## Eu1 H2 (space group Pnma)
PBEsol results
unit cell volume (12 atoms): 148.5 Å³

## WTaN2 (space group P3m1)
PBEsol results
cell volume (Z = 1): 48.86 Å³
volume per atom: 12.22 Å³

## Ga2 O6 Sr3 (space group I4/mmm)
r2SCANh results
conventional cell volume: 296.8 Å³
number of atoms in the cell: 22

## LuCl3 (space group P63/mmc)
r2SCAN+D4 results
unit-cell volume (Z = 2): 256.2 Å³
volume per atom: 32.03 Å³